Crystal; Space group; Method; Result
KZn7Pd7NbF48; P1; r2SCAN0; "conventional cell volume (Z = 1) 804.5 Å³; volume per atom 12.57 Å³"
cubic Pd3Al intermetallic; Pm-3m, No. 221; LAK; "unit cell volume 62.11 Å³; number of atoms in the cell 4; volume per atom 15.53 Å³"
LaH2; P42/mnm; DFT-PBEsol; "volume of the conventional unit cell 95.23 Å³; number of formula units Z 2"
rhombohedral LaAlH6 (lanthanum aluminum hydride); R-3m, No. 166; DFT-HSE06; "unit cell volume (hexagonal axes) 230.2 Å³; number of formula units Z 3; volume per atom 9.590 Å³"
orthorhombic RuIr3 intermetallic; Pmmm, No. 47; PET-MAD-S 1.6 (machine-learned potential); "conventional cell volume 56.38 Å³; number of atoms in the cell 4"
hexagonal LaIr3Ge2 (lanthanum iridium germanide); P6/mmm, No. 191; DFT-r2SCAN; "unit cell volume 106.6 Å³; number of atoms in the cell 6"
tetragonal CaMoN2 (calcium molybdenum nitride); I-42d, No. 122; DFT-PBE; "conventional cell volume (Z = 4) 226.6 Å³; volume per atom 14.16 Å³"
rhombohedral AgInF4 (silver indium fluoride); R-3m, No. 166; DFT-r2SCAN; "unit-cell volume (hexagonal axes) 244.8 Å³; number of atoms in the cell 18"
TiNbC; P3m1; DFT-r2SCAN; "unit cell volume 40.77 Å³; number of atoms in the cell 3"
monoclinic Ti2WAl2 intermetallic; C2/m, No. 12; DFT-r2SCAN; "unit cell volume (Z = 2) 159.3 Å³; volume per atom 15.93 Å³"
rhombohedral ordered WTe0.25S1.75; R3m, No. 160; r2SCAN+rVV10; "unit cell volume (hexagonal axes) 698.2 Å³; number of atoms in the cell 36; volume per atom 19.39 Å³"
hexagonal Ag5Si (silver silicide); P-62m, No. 189; DFT-PBEsol; "unit cell volume 97.44 Å³; number of formula units Z 1"
hexagonal Sc2CuGe3 (scandium copper germanide); P-6m2, No. 187; DFT-r2SCAN; cell volume V (6 atoms) 103.5 Å³
SrCO3; R32; DFT-r2SCAN; "conventional cell volume (hexagonal axes) 218.1 Å³; number of formula units Z 3"
Sc3Al2InN6; Cm; DFT-PBEsol; "cell volume 252.3 Å³; number of formula units Z 2; volume per atom 10.51 Å³"
trigonal CdZrCl6 (cadmium zirconium chloride); P-31m, No. 162; r2SCAN+rVV10; "cell volume V 220.2 Å³; number of formula units Z 1; volume per atom 27.52 Å³"